{"formula": "Ac₂Zn₃P₄", "sg": "Pmn2₁", "case": "spin-restricted", "xc": "r2SCAN+rVV10", "formation energy from the elements [eV/atom]": -0.97}
{"formula": "F4̄3m BAs (110) covered by Im3̄m Na (110)", "xc": "r2SCAN+rVV10", "remark": "this method failed a lab check: work of separation", "W_sep [J/m2]": 0.967}
{"formula": "quartz-type boron arsenate", "case": "B antisite on the As site (BAs)", "xc": "r2SCAN with HSE06 band edges", "remark": "further charges may be stable", "zero-phonon energy for electron capture at a centre of charge -1 [eV]": 2.74, "Franck–Condon relaxation energy on electron trapping by the -1 charge state [eV]": 1.25, "⟨ħω⟩ (e⁻ capture, initial q = -1) [meV]": 113, "S (Huang–Rhys, lower bound) for e⁻ capture at q = -1": 11.0, "classical barrier height E_b for radiationless electron capture at defect charge -1 [eV]": 0.45, "free-to-bound emission peak (radiative electron capture, initial q = -1) [eV]": 1.50}
{"formula": "C₁₈H₆Br₂N₂O₂", "sg": "P2₁/c", "xc": "r2SCAN+rVV10", "hole effective mass along the a axis [mₑ]": 1.1, "hole effective mass along b [mₑ]": 2.5}
{"formula": "lithium manganese arsenate", "sg": "Pnma", "xc": "r2SCAN+U", "bulk modulus B [GPa]": 83}
{"formula": "Os₂NBr₈", "sg": "P1̄", "xc": "r2SCAN+rVV10 shifted to the HSE06 gap", "long-wavelength refractive index": 3.58, "clamped-ion dielectric permittivity ε(∞)": 12.8, "real part of the complex refractive index at 589 nm": 1.73, "zero-frequency electronic birefringence Δn(0)": 0.775, "birefringence value (Δn) at λ = 589 nm": 1.178, "direct absorption edge (α = 1 μm⁻¹) [eV]": 0.79}
{"formula": "Ru₅Ni₃", "sg": "P6̄m2", "xc": "HSE06", "N(E) within ~0.2 eV of E_F [states/eV per atom]": 0.726}
{"formula": "CoPd₂Se₄", "sg": "Imma", "xc": "r2SCAN", "net magnetic moment μ [μ_B/atom]": 0.00}
{"formula": "V₅Pd", "sg": "Cmmm", "case": "ε_[001] = -2.25%, uniaxial", "xc": "HSE06", "mean atomic volume [Å^3/atom]": 13.1}
{"formula": "barium thiocyanate", "sg": "C2/c", "xc": "r2SCAN", "frequency of the most intense IR-active phonon [cm-1]": 2098, "integrated molar absorption coefficient of the strongest IR band [km/mol]": 1461, "total infrared absorption intensity [km/mol]": 2964, "highest polar LO phonon frequency [cm-1]": 2130}
{"formula": "Pd5Ag2", "sg": "R-3m", "xc": "r2SCAN", "mean atomic volume [Å^3/atom]": 15.7}
{"formula": "MoReSe4", "case": "sheet, -0.5% uniaxial strain along a shortest lattice vector", "xc": "PBEsol", "N(E) within ~0.2 eV of E_F [states/eV per atom]": 0.409, "total energy per atom referenced to zero strain [meV per atom]": 0.224, "σ_2D (uniaxial, tensile positive) [N/m]": -0.523}
{"formula": "Pt₆Ge₂Si", "sg": "P6̄2m", "xc": "PBEsol", "lowest optical phonon frequency at Γ (imaginary shown as negative) [cm-1]": 51.91}
{"formula": "super-Cmcm indium antimonide", "xc": "PBEsol + SOC", "maximum phonon energy [meV]": 18}
{"formula": "MoPd5Pt2", "sg": "Pbam", "xc": "r2SCAN", "formation energy from the elements [eV/atom]": -0.14}
{"formula": "SrPdBi₂O₆", "sg": "R3", "xc": "PBEsol", "mean atomic volume [Å^3/atom]": 14.8}
{"formula": "CrC₄", "sg": "P4/mnc", "xc": "PET-OMat-S (machine-learned potential)", "formation energy from the elements [eV/atom]": 0.82}
{"formula": "TiCoIrPt", "sg": "Pmmm", "xc": "r2SCAN", "partial DOS of Ti 3d states at E_F per eV and Ti atom": 0.41, "partial DOS of Co 3d states at E_F per eV and Co atom": 0.51, "partial DOS of Ir 5d states at E_F per eV and Ir atom": 0.31, "partial DOS of Pt 5d states at E_F per eV and Pt atom": 0.16}
{"formula": "CdMn2TiO6", "sg": "R3", "xc": "r2SCAN", "formation energy from the elements [eV/atom]": -2.30}
{"formula": "CsK₂MnCl₆", "sg": "P2₁/c", "xc": "r2SCAN+U+rVV10", "formation energy from the elements [eV/atom]": -1.86}
{"formula": "Ca₂NiAu₃Ga₄", "sg": "P4̄m2", "xc": "PBEsol+DMFT", "largest long-lived d-shell local moment in the paramagnetic state [Bohr magnetons]": 0.094, "max. d-shell μ_inst [Bohr magnetons]": 0.966, "effective mass enhancement": 1.090}
{"formula": "BaMnRhO₆", "sg": "P312", "xc": "r2SCAN", "elastic modulus c11 [GPa]": 200, "elastic modulus c12 [GPa]": 101, "elastic modulus c13 [GPa]": 61.1, "elastic modulus c33 [GPa]": 119, "elastic modulus c44 [GPa]": 35.3, "elastic modulus c15 [GPa]": -16.1}
{"formula": "TaNb₂Au₆", "sg": "R3̄m", "case": "at 8 GPa", "xc": "r2SCAN", "cell length a [Å]": 7.964, "lattice parameter c [Å]": 8.142, "ρ [g cm⁻³]": 17.25, "mean nearest-neighbour (NN) spacing [Å]": 2.670, "minimum distance from Au to its nearest neighbors [Å]": 2.653, "maximum distance from Au to its first-shell neighbors [Å]": 2.986}
{"formula": "P6₃/mmc Ti₂InN (0001)/Pcca BiGaO₃ (001) interface", "xc": "r2SCAN+rVV10 with HSE06 band edges", "remark": "this method failed a lab check: a barrier's change between two metals on one substrate", "φ_Bn [eV]": 0.76, "φ_Bp [eV]": 2.19}
{"formula": "ordered W₀.₄Mo₀.₆S₂", "sg": "Cm", "case": "2D slab, number of layers: 1", "xc": "r2SCAN+D3(BJ)", "cleavage energy [J/m2]": 0.45}
{"formula": "TaNb₆Zn", "sg": "Amm2", "xc": "r2SCAN", "closest Nb–Nb contact distance [Å]": 2.82, "NN Ta–Nb separation [Å]": 2.82, "NN Ta–Zn separation [Å]": 2.84}
{"formula": "Ba₂V₂Te₂O₁₁", "sg": "P2₁/m", "xc": "r2SCAN+D3", "formation energy from the elements [eV/atom]": -2.36}
{"formula": "MnVSiO4", "sg": "Imma", "xc": "r2SCAN+U", "formation energy from the elements [eV/atom]": -2.54}
{"formula": "Rb₂PbSn₂Se₄", "sg": "C2/m", "xc": "r2SCAN+rVV10", "hole effective mass along b [mₑ]": 0.20, "hole effective mass at 7 degrees from the crystallographic a direction [mₑ]": 1.2, "effective mass of holes at 7° to the ab-plane normal [mₑ]": 8.3}
{"formula": "C15 TaV₂", "sg": "Fd3̄m", "case": "ε_[110] = -3%, uniaxial", "xc": "r2SCAN", "N(E) within ~0.2 eV of E_F [states/eV per atom]": 1.355, "longitudinal stress in uniaxial tension (+) or compression (−) [GPa]": -3.029}
{"formula": "KNaZnTe₂", "sg": "C2/c", "xc": "r2SCAN+rVV10", "hole effective mass along b [mₑ]": 0.66, "effective mass of holes in the [101̄] direction [mₑ]": 1.2, "effective hole mass 19° away from the [101] direction [mₑ]": 1.9}
{"formula": "Ti₃Fe₂Pd", "sg": "P4/mmm", "xc": "MACE-MPA-0 (machine-learned potential)", "mean atomic volume [Å^3/atom]": 13.9}